DFT results

r2SCAN run on amorphous Fe61B34W5 (remark: a learned potential made the glass) finished: phonon contribution to the entropy at 300 K = 2.66 k_B per atom, phonon zero-point energy = 57.4 meV/atom